According to r²SCAN, ScZr2Pd3 (P4/mmm) has an imaginary part of the interband dielectric function at 0.5 eV of 65, an imaginary part of the interband dielectric function at 0.75 eV of 41, an imaginary part of the interband dielectric function at 1 eV of 28, an imaginary part of the interband dielectric function at 1.25 eV of 20, an imaginary part of the interband dielectric function at 1.5 eV of 14 and an imaginary part of the interband dielectric function at 2 eV of 6.8.

At the r²SCAN level, Mg$_{4}$Pd$_{2}$InAl (P$\bar{6}$m2, no. 187) shows an imaginary part of the interband dielectric function at 3 eV of 16 and an imaginary part of the interband dielectric function at 5 eV of 3.8.